* Mn2Au4Ni3 (C2/m, #12): r²SCAN electronic density of states near the Fermi level (within about 0.2 eV) 0.571 states/eV per atom, near-EF spin polarization -41.23 %, highest spin magnetic moment among all atomic sites 4.107 Bohr magnetons
* K2Ag2PuSe4 (C2/m, #12): r2SCAN+rVV10 hull distance 0.0 meV per atom, cohesive energy of the solid 3.68 eV/atom, density 5.99 g/cm3, E_form (SOC) -1.164 eV/atom
* Ag3ZnIn (P-1, #2): r²SCAN Ag 4d projected DOS at the Fermi level (states/eV per Ag atom) 0.036, Zn 3d projected DOS at the Fermi level (states/eV per Zn atom) 0.004, In 5s projected DOS at the Fermi level (states/eV per In atom) 0.095, In 5p projected DOS at the Fermi level (states/eV per In atom) 0.37
* Ni2SiO4 (Fd-3m): HSE theoretical electronic band gap 4.9 eV
* CdAlAsSe (R3m), Se vacancy, in the growth that favours it most: r2SCAN+rVV10 with HSE06 band edges E_f(q = +2, EF = E_VBM) 0.32 eV, E_f(q = +1, EF = E_VBM) 1.01 eV, E_f(q = 0, EF = E_VBM) 1.11 eV, E_f(q = -1, EF = E_VBM) 3.15 eV, E_f(q = -2, EF = E_VBM) 5.22 eV
* Ge4NbWN8 (Pmma, #51): r²SCAN polarization-dependent reflectance difference (555 nm) 8 points
* LaRh2P2 (P3221), neutral Rh interstitial, 30-atom cell, from the pure elements: BEEF-vdW (remark: doubtful: it includes the strain energy of another functional's geometry) E_form 0.4 eV
* CaBiO2F (P21/m, #11): r2SCAN+SOC band gap Eg including spin-orbit coupling (r2SCAN) 2.85 eV
* Zn4MnTe5 (I-4, #82): r2SCAN+rVV10 mean atoms-in-molecules (AIM) basin volume for Zn 16.9 Å3, mean atoms-in-molecules (AIM) basin volume for Mn 17.1 Å3, mean atoms-in-molecules (AIM) basin volume for Te 40.5 Å3
* B2 CoAl (Pm-3m), As substituting for Al, 12.5% As: PBEsol+DMFT largest lasting magnetic moment of any d shell in the paramagnetic regime 0.264 Bohr magnetons, largest unscreened (instantaneous) d-shell local moment 1.331 Bohr magnetons
* SnGe (P4/nmm): GGA-PBEsol basal-plane ρλ 5.843 10⁻¹⁶ Ω m², out-of-plane (c-axis) ρλ product 8.166 10⁻¹⁶ Ω m²
* ZrTiRh (Imma, #74): r²SCAN wavelength at the reflectance minimum 420 nm, reflectivity at the bottom of the spectral dip 51 %